Calculated properties

3R-tungsten disulfide
functional: HSE06 + SOC
undoped conductivity σ along lattice vector a divided by scattering time τ at 900 K: 0.0011 ×10¹⁸ per Ω m s
intrinsic electrical conductivity in the c direction divided by the relaxation time at 900 K: 0.00080 ×10¹⁸ per Ω m s

ordered Mg0.75Hg0.25O (Cmmm, orthorhombic), F_{O} center, 4h position, fractional coordinates 0.22, 0, 0.5, at the chemical potentials of the compound's decomposition products
functional: r²SCAN with HSE06 band edges
formation energy in the +1 charge state with the Fermi level at the valence band maximum: -0.67 eV
formation energy in the 0 charge state with the Fermi level at the valence band maximum: 1.47 eV
formation energy in the -1 charge state with the Fermi level at the valence band maximum: 4.20 eV

PdTeCl2 (P-1)
functional: r²SCAN+rVV10
calculated smallest valence-to-conduction band separation at the same k-point: 1.24 eV
bandgap calculated with spin–orbit coupling (SOC): 1.15 eV

CsSb2S4 (P-1, triclinic)
functional: r²SCAN+rVV10
remark: without LO-TO splitting
highest optical phonon frequency at Γ: 477 cm^-1

ordered Hf0.5Zr0.5N (P4/mmm, tetragonal)
functional: r2SCAN
calculated bandgap energy: 0.00 eV

AgYSeTe (Cmm2, orthorhombic), neutral V_{Se} center, 32-atom supercell, elemental reference states
functional: HSE06
remark: doubtful: it includes the strain energy of another functional's geometry
defect formation enthalpy ΔHf: 3.09 eV

PdLa2Si3 (Pmm2, orthorhombic), under biaxial strain of +1% in the (001) plane
functional: PBEsol
lowest zone-center optical phonon frequency (negative if imaginary): 87.53 cm^-1

HgCdZn2S3Se (Pm, monoclinic), under biaxial strain of +2.4% in the (001) plane
functional: HSE06
lattice constant a: 6.807 Å
unit cell dimension b: 4.108 Å
unit-cell edge length c: 6.888 Å
ρ_calc: 5.335 g/cc
mean distance to the closest neighbouring atom: 2.442 Å
distance from cadmium to the closest atom in its first coordination shell: 2.572 Å

Ga3PdMg6 (P21/m, monoclinic)
functional: r2SCAN
bulk resistivity times mean free path along the axis where the product is largest: 23.8 ×10⁻¹⁶ Ω m²

ZB indium arsenide, Sn_{In} center, at the chemical potential limit most favorable to the defect
functional: r²SCAN+rVV10 with HSE06 band edges
remark: further charges may be stable
formation energy in the +1 charge state with the Fermi level at the valence band maximum: -0.48 eV
formation energy in the 0 charge state with the Fermi level at the valence band maximum: -0.06 eV

SnCrSe3 (R-3, rhombohedral)
functional: r2SCAN
net magnetization: 0.49 μ_B/atom

CaLuV2O6 (P21)
functional: r²SCAN+U
bulk modulus B0: 195 GPa

IrPtGeSi (Pmc21)
functional: PBEsol
lowest zone-center optical phonon frequency (negative if imaginary): 70.99 cm^-1
λe-ph: 0.281
electron mean free path at 300 K: 10.67 nm

LiC5H3O4N2·H2O (P1)
functional: r2SCAN
remark: signs depend on the cell's orientation
nonlinear optical coefficient d22: -1.08 pm/V
nonlinear optical coefficient d13: -0.86 pm/V
nonlinear optical coefficient d31: 0.71 pm/V
nonlinear optical coefficient d23: -0.69 pm/V
nonlinear optical coefficient d11: -0.54 pm/V
nonlinear optical coefficient d33: 0.52 pm/V

TiPt2O6 (Pnnm, orthorhombic)
functional: r²SCAN+U
four-phonon contribution to the total scattering rate of heat-carrying phonons at 300 K (BTE, r2SCAN+U): 5.1 %
κL/CLTE ratio at T = 300 K calculated with r2SCAN+U: 4.32 MW/m

BaTiRhP2 (I-4m2)
functional: r2SCAN
nearest-neighbour Rh–P distance: 2.43 Å
nearest-neighbour Ti–P distance: 2.43 Å
nearest-neighbour Ba–P distance: 3.40 Å